{"formula": "KBaBiHfO₆", "sg": "F4̄3m, no. 216", "xc": "r²SCAN", "theoretical density [g/cm³]": 7.57, "energy relative to competing phases [meV per atom]": -1, "cohesive energy [eV atom⁻¹]": 5.33}
{"formula": "NiGeTe", "sg": "P2₁/c, no. 14", "case": "ISPIN = 1", "xc": "r²SCAN", "theoretical density [g/cm³]": 7.52, "cohesive energy [eV atom⁻¹]": 3.77, "DOS at the Fermi level [per eV per atom]": 0.231}
{"formula": "rocksaline MgMoN₂", "case": "temperature: 300", "xc": "Boltzmann equation in PET-MAD, on a structure that the potential relaxed and DFT didn't", "coherence (tunnelling) conductivity normalised to total κL at 300 K (BTE, MLIP force constants) [%]": 0.0, "4-phonon scattering normalised by total scattering for heat-transporting modes at 300 K (phonon Boltzmann equation, MLFF) [%]": 2, "phonon mean-free-path at a normalised accumulated thermal conductivity of 0.5 at 300 K (Peierls–Boltzmann equation, ML interatomic potential) [nm]": 59.7}
{"formula": "ZrNb₂GeC₂", "sg": "P6₃/mmc, no. 194", "xc": "PBEsol, quasi-harmonic to first order", "PBEsol coefficient of linear thermal expansion (CLTE) at 300 K, averaged over the three axes [×10⁻⁶ K⁻¹]": 6.5, "average linear thermal expansion coefficient from 300 to 1000 K calculated with PBEsol [×10⁻⁶ K⁻¹]": 7.5, "mode-averaged Grüneisen parameter at 300 K calculated with the PBEsol functional": 1.67, "αV BT (300 K, PBEsol) [MPa/K]": 4.13}
{"formula": "GaAlO₃", "sg": "R3m, no. 160", "case": "-1% (0001) biaxial strain", "xc": "PBEsol on HSE06 bands with spin–orbit coupling", "spherically averaged electron mobility μn (300 K) [cm² V⁻¹ s⁻¹]": 95.70, "directionally averaged electron mobility in the plane of the applied strain at T = 300 K [cm² V⁻¹ s⁻¹]": 107.3, "electron mobility μ⊥ (perpendicular to the strained plane, T = 300 K) [cm² V⁻¹ s⁻¹]": 72.54}
{"formula": "tetragonal YC₂", "case": "-3% [001] uniaxial strain", "xc": "PW91", "density of states within about 0.2 eV of the Fermi energy [states/eV per atom]": 0.245, "average Fermi velocity [10⁵ m/s]": 9.668, "strain energy [meV per atom]": 20.62, "σ (uniaxial, tension positive) [GPa]": -16.73}
{"formula": "CsTlTa₂S₆", "sg": "Cm, no. 8", "xc": "r²SCAN", "theoretical density [g/cm³]": 4.99, "energy relative to competing phases [meV per atom]": 25, "cohesive energy [eV atom⁻¹]": 4.78}
{"formula": "Sn₂S₃Se", "sg": "P3m1, no. 156", "case": "substitutional Sb on the Se site (SbSe), 1/4 substitution", "xc": "PBE+D3(BJ)", "substitution energy E_sub [eV]": 1.50}
{"formula": "GaBP₂", "sg": "P3m1, no. 156", "xc": "PBEsol", "GH [GPa]": 81.56, "Hill-averaged Young's modulus [GPa]": 196.9, "C11 [GPa]": 218.2, "C12 [GPa]": 52.44, "C13 [GPa]": 41.29}
{"formula": "ZnAl₂Se₄", "sg": "I4̄, no. 82", "xc": "PBEsol", "effective mass of electrons [m_0]": 0.18}
{"formula": "CoBe(100) surface", "sg": "Pm3̄m, no. 221", "xc": "PBE", "γ_surf [J/m2]": 2.57}
{"formula": "AlBN₂", "sg": "P6̄m2, no. 187", "xc": "HSE06@PBE", "calculated smallest valence-to-conduction band gap at the same k-point [eV]": 4.487}
{"formula": "AcPdP", "sg": "P63/mmc", "case": "(0001) surface", "xc": "r²SCAN", "γ_surf [J/m2]": 1.38}
{"formula": "SiS₂", "sg": "P3₂21, no. 154", "xc": "PET-OMAD-S (machine-learned potential)", "incompressibility [GPa]": 35}
{"formula": "LuPS₄(001) surface", "sg": "P1̄, no. 2", "xc": "r2SCAN+rVV10", "γ_surf [J/m2]": 0.12}
{"formula": "ferroelectric LiNbO3", "sg": "R3c", "xc": "PET-OMAD-S (machine-learned potential)", "C44 [GPa]": 60.85, "isotropic Poisson ratio (VRH)": 0.243, "aggregate compressional wave velocity VP [km s⁻¹]": 6.566, "transverse sound velocity vt of the polycrystalline aggregate [km s⁻¹]": 3.825, "θD^el [K]": 576.6, "experimental value": "C44 = 60 GPa (trigonal, 298 K), Poisson's ratio = 0.25, longitudinal speed of sound = 6570 m/s, or 6.57 km/s, transverse speed of sound = 3.777 km/s (trigonal, single crystal, 293 K, Hill average of single-crystal constants, adiabatic, resonance), Debye temperature = 572.2 K (298 K, from elastic constants, Hill average from single-crystal elastic constants, ultrasonic pulse)"}